According to r²SCAN+U, PaPu6O12 in R-3 has a magnetic moment per formula unit of 29.00 μB.

According to GGA-PBEsol, Na2NiO2 in R-3m (remark: another spin order may be lower) has a magnetic moment per formula unit of 1.28 μB.

According to PW91, RuCo11 in Pmm2 (remark: another spin order may be lower) has a magnetic moment per formula unit of 16.66 μB.

At the r²SCAN+rVV10 level, TiTa2Si6 in C222 shows a magnetic moment per formula unit of 0.00 μB.

At the LDA level, HfVS4 in P-3m1 (remark: another spin order may be lower) shows a magnetic moment per formula unit of 0.97 μB.

According to r²SCAN, GdInF6 in P2_1/m has a magnetic moment per formula unit of 7.00 μB.

According to HSE06, NaAuS2 in Pmmm has a magnetic moment per formula unit of 0.00 μB.

According to r²SCAN, Mn2Fe2Pt4Ni5 in Cm (remark: another spin order may be lower) has a magnetic moment per formula unit of 19.01 μB.

At the r²SCAN level, Ir3Be5Si in I4mm shows a magnetic moment per formula unit of 0.00 μB.

At the PW91 level, CoFe in Cmmm shows a magnetic moment per formula unit of 4.33 μB.

At the r²SCAN level, Ca2Ga2O5 in Pbca shows a magnetic moment per formula unit of 0.00 μB.

At the r²SCAN level, Li5Cu9Al2Si4 in Pmm2 shows a magnetic moment per formula unit of 0.00 μB.

According to r²SCAN, zinc-blende MnP has a magnetic moment per formula unit of 4.0 μB.

At the r²SCAN level, LaRh3B2 in P6/mmm shows a magnetic moment per formula unit of 0.00 μB.

At the r²SCAN+rVV10 level, FeTa2S6 in C2/m (remark: the magnetic order is undecided) shows a magnetic moment per formula unit of 0.00 μB.

According to r²SCAN+rVV10, Hg2SnSe4 in I-4 has a magnetic moment per formula unit of 0.00 μB.

According to r²SCANh, GaAl2N3 in Cm has a magnetic moment per formula unit of 0.00 μB.

At the r²SCAN level, Pd3Te2 in Cmcm shows a magnetic moment per formula unit of 0.00 μB.

According to r²SCANh, cubic BN has a magnetic moment per formula unit of 0.00 μB.

According to r²SCAN, GdPtCrO6 in P-31c has a magnetic moment per formula unit of 8.00 μB.

According to PBEsol+SOC, Nb3CoC4 in Pm-3m has a magnetic moment per formula unit of 0.27 μB.

According to r²SCAN+U+rVV10, Ag2CrBr6 in P-1 has a magnetic moment per formula unit of 2.00 μB.

At the PBE+U level, Ni2V2Ta2O9 in P-3c1 shows a magnetic moment per formula unit of 0.00 μB.

At the r²SCAN+U level, NH4Cu(HSeO3)2Cl in P2_12_12_1 shows a magnetic moment per formula unit of 0.00 μB.